| Formula | Space group | Method | Remark | Result |
|---|---|---|---|---|
| Cs₃LuF₆ | Fm3̄m | r²SCAN | - | net moment per formula unit 0.00 μB |
| Ce₆NbO₁₂ | R3̄ | r²SCAN | the magnetic order is undecided | magnetic moment 5.00 μB/formula unit |